DFT results

Calculations on orthorhombic AgAuBe₄ (Pmn2₁, no. 31) (no spin) with r2SCAN yield a mass density of 8.34 g cm⁻³, a cohesion energy of 3.50 eV atom⁻¹ and a Fermi-level density of states of 0.275 per eV per atom. With r²SCAN+rVV10, we obtain for RbScS2 (R-3m) a mass density of 3.37 g cm⁻³, an E_hull (compound itself excluded from the hull) of -60 meV atom⁻¹ and a cohesion energy of 4.82 eV atom⁻¹. Calculations on tetragonal CuRh₃Sb₄Sr₂ (P4̄m2, no. 115) with r2SCAN yield a mass density of 7.72 g cm⁻³. With r2SCAN, we obtain for Nb2Mo4CuPt (Pmmm) a mass density of 10.99 g cm⁻³, a mean nearest-neighbor separation of 2.560 Å, a lattice parameter a of 4.978 Å, a unit cell dimension b of 4.996 Å, a c of 5.031 Å and a mean Cu-site bond distance (CN = 12) of 2.792 Å. Calculations on tetragonal HfO₆RuZn (P4̄2₁m, no. 113) with r²SCAN+rVV10 yield a mass density of 7.14 g cm⁻³, an E_hull (compound itself excluded from the hull) of 97 meV atom⁻¹, a cohesion energy of 5.57 eV atom⁻¹ and a Fermi-level density of states of 0.18 per eV per atom. Calculations on orthorhombic CsN₂ (Immm, no. 71) with r2SCAN yield a mass density of 3.45 g cm⁻³, an E_hull (compound itself excluded from the hull) of -47 meV atom⁻¹, a cohesion energy of 3.65 eV atom⁻¹ and a Fermi-level density of states of 0.45 per eV per atom. Calculations on monoclinic GeN₆Ti₂W (P2₁/c, no. 14) with r2SCAN yield a mass density of 6.84 g cm⁻³, a cohesion energy of 5.86 eV atom⁻¹ and a Fermi-level density of states of 0.09 per eV per atom. With r2SCAN, we obtain for cubic Ag₄Li₃MnSn₄ (P4̄3m, no. 215) a mass density of 6.30 g cm⁻³, an E_hull (compound itself excluded from the hull) of 130 meV atom⁻¹, a cohesion energy of 2.77 eV atom⁻¹ and a Fermi-level density of states of 0.38 per eV per atom. With r2SCAN, we obtain for orthorhombic PdV₅ (Cmmm, no. 65) a mass density of 7.37 g cm⁻³. Calculations on amorphous zirconium silicon oxide (Zr₀.₇₉Si₀.₂₁O₂) with r²SCAN+rVV10 (remark: a learned potential made the glass) yield a ρ of 4.88 g cm⁻³. Calculations on orthorhombic B₆Nb₂Ta₃ (Cmmm, no. 65) with r2SCAN yield a mass density of 11.19 g cm⁻³, an E_hull (compound itself excluded from the hull) of 11 meV atom⁻¹, a cohesion energy of 7.56 eV atom⁻¹ and a Fermi-level density of states of 0.24 per eV per atom. With r2SCAN, we obtain for rhombohedral As₂HfZr (R3̄m, no. 166) a mass density of 8.70 g cm⁻³, an E_hull (compound itself excluded from the hull) of 78 meV atom⁻¹, a cohesion energy of 5.61 eV atom⁻¹ and a Fermi-level density of states of 0.48 per eV per atom. Calculations on ScSbO4 (I41md) with r2SCAN yield a mass density of 5.39 g cm⁻³, an E_hull (compound itself excluded from the hull) of 23 meV atom⁻¹ and a cohesion energy of 5.52 eV atom⁻¹. With r2SCAN, we obtain for tetragonal GeLaPRh₂ (P4/nmm, no. 129) a mass density of 8.47 g cm⁻³, an E_hull (compound itself excluded from the hull) of 22 meV atom⁻¹, a cohesion energy of 5.50 eV atom⁻¹ and a Fermi-level density of states of 0.56 per eV per atom. Calculations on monoclinic B₂Co₂Nd (P2₁/c, no. 14) with r2SCAN yield a mass density of 7.56 g cm⁻³. Calculations on monoclinic CoCuMgNiSe₄ (P2₁/m, no. 11) with r²SCAN+rVV10 yield a mass density of 5.70 g cm⁻³, an E_hull (compound itself excluded from the hull) of 190 meV atom⁻¹, a cohesion energy of 3.76 eV atom⁻¹ and a Fermi-level density of states of 0.40 per eV per atom. Calculations on amorphous Ge–Sb–Te–Se (44 at.% Ge, 14 at.% Sb, 31 at.% Te and 11 at.% Se) with r²SCAN+rVV10 (remark: a learned potential made the glass) yield a ρ of 5.47 g cm⁻³. Calculations on cubic N₉Ta₂Zr₇ (Fm3̄m, no. 225) with r2SCAN yield a mass density of 8.89 g cm⁻³, an E_hull (compound itself excluded from the hull) of 94 meV atom⁻¹, a cohesion energy of 7.22 eV atom⁻¹ and a Fermi-level density of states of 0.35 per eV per atom. With r²SCAN+rVV10, we obtain for monoclinic Na₂O₄U (P2/m, no. 10) a mass density of 5.51 g cm⁻³ and a cohesion energy of 5.61 eV atom⁻¹. As measured, Na2O4U (phase not stated) has a density of 5.51 g/cm³. With r2SCAN, we obtain for rhombohedral PtRh (R3̄m, no. 166) a mass density of 17.05 g cm⁻³, an E_hull (compound itself excluded from the hull) of 26 meV atom⁻¹, a cohesion energy of 5.56 eV atom⁻¹ and a Fermi-level density of states of 1.64 per eV per atom. With r2SCAN, we obtain for orthorhombic Ga₃Sc₄Si (Pmm2, no. 25) a mass density of 4.45 g cm⁻³, an E_hull (compound itself excluded from the hull) of 4 meV atom⁻¹, a cohesion energy of 4.39 eV atom⁻¹ and a Fermi-level density of states of 0.71 per eV per atom. With r2SCAN, we obtain for Pb5Hf4ZrO15 (R3m) a mass density of 9.56 g cm⁻³, an E_hull (compound itself excluded from the hull) of 23 meV atom⁻¹ and a cohesion energy of 6.26 eV atom⁻¹. Calculations on MgAlBO4 (Pnma) with r2SCAN yield a mass density of 3.46 g cm⁻³, an E_hull (compound itself excluded from the hull) of -12 meV atom⁻¹ and a cohesion energy of 6.29 eV atom⁻¹. Experiment gives it a density of 3.42 g/cm³ (sinhalite, specific gravity of mineral). With r2SCAN, we obtain for LaAgZn2 (R3m) a mass density of 7.154 g cm⁻³, a mean nearest-neighbor separation of 2.760 Å, a lattice parameter a of 4.440 Å and a mean Ag-site bond distance (CN = 10) of 2.954 Å. With r²SCAN+rVV10, we obtain for amorphous Hf-Sc-Al-O-N (cation ratio Hf:Sc:Al = 60:30:10, N/(N+O) = 0.31) (remark: a learned potential made the glass) a ρ of 7.66 g cm⁻³. With r2SCAN, we obtain for tetragonal MnNdSi (P4/nmm, no. 129) a mass density of 6.00 g cm⁻³ and an E_hull (compound itself excluded from the hull) of -57 meV atom⁻¹. With r2SCAN, we obtain for CaFeIn3O4 (C2/m) a mass density of 6.46 g cm⁻³, an E_hull (compound itself excluded from the hull) of 84 meV atom⁻¹, a cohesion energy of 4.49 eV atom⁻¹ and a Fermi-level density of states of 0.13 per eV per atom. With r2SCAN, we obtain for tetragonal Ga₃Si₂Ti (P4/mbm, no. 127) a mass density of 5.18 g cm⁻³, an E_hull (compound itself excluded from the hull) of 314 meV atom⁻¹, a cohesion energy of 3.72 eV atom⁻¹ and a Fermi-level density of states of 0.33 per eV per atom. Calculations on monoclinic Mn₂V₅Zn₃ (C2/m, no. 12) with r2SCAN yield a mass density of 6.70 g cm⁻³, an E_hull (compound itself excluded from the hull) of 104 meV atom⁻¹, a cohesion energy of 3.46 eV atom⁻¹ and a Fermi-level density of states of 0.80 per eV per atom. Calculations on triclinic Ge₅Nb (P1, no. 1) with r2SCAN yield a mass density of 6.41 g cm⁻³, an E_hull (compound itself excluded from the hull) of 324 meV atom⁻¹, a cohesion energy of 4.15 eV atom⁻¹ and a Fermi-level density of states of 0.40 per eV per atom. With r²SCAN+rVV10, we obtain for BaLaH2OI (P4/nmm) a mass density of 5.15 g cm⁻³, an E_hull (compound itself excluded from the hull) of 64 meV atom⁻¹ and a cohesion energy of 4.46 eV atom⁻¹. With r²SCAN+rVV10, we obtain for Bi6IO12 (R-3) a mass density of 8.82 g cm⁻³ and a cohesion energy of 3.80 eV atom⁻¹.